Computed values

compound & symmetry & method & result \\
\hline
V$_{4}$Al$_{3}$FePb$_{4}$Sr$_{4}$O$_{24}$ & P-43m, no. 215 & DFT (r2SCAN) & cell volume V (Z = 1) 450.0 Å³ \\
In7NAs6 & R3m & MACE-MPA-0 (machine-learned potential) & unit-cell volume (hexagonal axes, 42 atoms) 1159 Å³ \\
HfZr3O8 & I-42m & DFT (r2SCAN) & volume of the unit cell 270.0 Å³; number of atoms in the cell 24 \\
Ru$_{2}$Mn$_{2}$Ti$_{2}$ZrHf & P-4m2, no. 115 & MACE-MPA-0 (machine-learned potential) & conventional cell volume 124.1 Å³; number of formula units Z 1 \\
NaPS$_{3}$ & Cc, no. 9 & hybrid DFT (HSE06) & unit cell volume (20 atoms) 504.4 Å³ \\
ordered ZnS$_{0.4}$Se$_{0.2}$Te$_{0.4}$ & C222, no. 21 & DFT-PBE & cell volume V (40 atoms) 975.0 Å³; volume per atom 24.37 Å³ \\
Al$_{3}$Rh$_{2}$Mn & P4/mmm, no. 123 & SOGGA & unit cell volume 76.83 Å³; number of formula units Z 1 \\
Zr$_{2}$HfSiO$_{8}$ & Amm2, no. 38 & DFT-PBEsol & unit cell volume (Z = 2) 254.2 Å³ \\
CdNi$_{4}$La & Pmma, no. 51 & DFT (r2SCAN) & unit cell volume 188.3 Å³; number of formula units Z 2; volume per atom 15.69 Å³ \\
ScHO$_{2}$ & Cmc2$_{1}$, no. 36 & r2SCAN+D3(BJ) & unit cell volume 167.4 Å³; number of formula units Z 4 \\
La3Pt8Ga3 & C2/m & r2SCAN+rVV10 & unit cell volume (28 atoms) 539.6 Å³; volume per atom 19.27 Å³ \\
SnLi$_{2}$O$_{3}$ & Cmc2$_{1}$, no. 36 & rigid-ion Morse (force field) & cell volume V 285.2 Å³; number of formula units Z 4 \\
Ga3AlO3 & Cmc21 & DFT (r2SCAN) & unit cell volume 423.6 Å³; number of atoms in the cell 28 \\
C$_{3}$H$_{3}$PN$_{2}$ & Cm, no. 8 & r2SCAN+D4 & cell volume V (Z = 2) 242.8 Å³ \\
Li3InCl6 & Fmmm & DFT-PBEsol & conventional cell volume (80 atoms) 1658 Å³ \\
Zn$_{2}$Pb$_{2}$S$_{3}$Te & Amm2, no. 38 & DFT (r2SCAN) & unit cell volume 444.8 Å³; number of formula units Z 2 \\
ordered CoSi$_{1.5}$Ge$_{0.5}$ & Pn-3m, no. 224 & PET-OMAD-S (machine-learned potential) & unit cell volume 155.0 Å³; number of atoms in the cell 12; volume per atom 12.92 Å³ \\
WSiO$_{4}$ & I4$_{1}$md, no. 109 & DFT-PBEsol & cell volume V 226.4 Å³; number of atoms in the cell 24 \\
TaZr$_{3}$Si$_{4}$C$_{8}$ & P1, no. 1 & DFT-PBEsol & unit cell volume 198.3 Å³; number of formula units Z 1 \\
ZrTaAlC & P63mc & MACE-MPA-0 (machine-learned potential) & cell volume 125.4 Å³; number of formula units Z 2; volume per atom 15.67 Å³ \\
ZrSb & P213 & PET-OMat-S (machine-learned potential) & volume of the conventional unit cell (Z = 4) 183.5 Å³; volume per atom 22.94 Å³ \\
Y$_{2}$SrO$_{4}$ & Fd-3m, no. 227 & DFT (r2SCAN) & cell volume (56 atoms) 935.2 Å³ \\
ordered K$_{0.5}$Na$_{0.5}$Pt$_{2}$Se$_{1.5}$S$_{1.5}$ & Cm, no. 8 & DFT-PBE & unit cell volume (24 atoms) 580.6 Å³ \\
Ru$_{4}$NbMoTi$_{2}$ & P4/mmm, no. 123 & MACE-MPA-0 (machine-learned potential) & unit-cell volume (Z = 1) 120.3 Å³ \\